Computed values

Within PBE, Li2CaHfF8 (space group I-4) is found to have a magnetic moment per formula unit of 0.00 μB. MnPtTe2 (space group Pmma, No. 51) was studied in PBEsol (remark: another spin order may be lower), where its magnetic moment per formula unit equals 3.21 μB. Within r2SCAN, Ti3Co4Ga (space group R-3m, No. 166) is found to have a magnetic moment per formula unit of 3.00 μB. Within PBEsol, ZrRhP (space group Pnma) is found to have a magnetic moment per formula unit of 0.00 μB. Within PBEsol, Hf2Pt2Co2ZnGa (space group P-4m2, No. 115) (remark: another spin order may be lower) is found to have a magnetic moment per formula unit of 2.22 μB. Within r2SCAN+U, Mn3F7 (space group P-1) is found to have a magnetic moment per formula unit of 0.00 μB. Within HSE06+D3, GeSi17C18 (space group Cm, No. 8) is found to have a magnetic moment per formula unit of 0.00 μB. Li2CuP2O7 (space group C2/c, No. 15) was studied in r2SCAN, where its magnetic moment per formula unit equals 0.00 μB. Within r2SCAN+U+rVV10, RbNa2MnCl6 (space group P1) is found to have a magnetic moment per formula unit of 4.0 μB. Within r2SCAN, VGa (space group Pmma, No. 51) is found to have a magnetic moment per formula unit of 0.00 μB. Within r2SCAN, LaSiBO5 (space group P31, No. 144) is found to have a magnetic moment per formula unit of 0.00 μB. PdFeOTe (space group P4/nmm, No. 129) was studied in PBEsol (remark: other calculations of this phase find no net moment), where its magnetic moment per formula unit equals 3.13 μB. Within r2SCAN, Ta6O (space group Fddd) is found to have a magnetic moment per formula unit of 0.00 μB. CsSc4Ir12Zn2Ge2 (space group I4/mmm, No. 139) was studied in r2SCAN, where its magnetic moment per formula unit equals 0.00 μB. B1 FeO was studied in r2SCAN+rVV10 (remark: in its own antiferromagnetic order), where its magnetic moment per formula unit equals 0.00 μB. MgCr5Te6Se2 (space group R3m, No. 160) was studied in PBEsol (remark: another spin order may be lower), where its magnetic moment per formula unit equals 16.00 μB.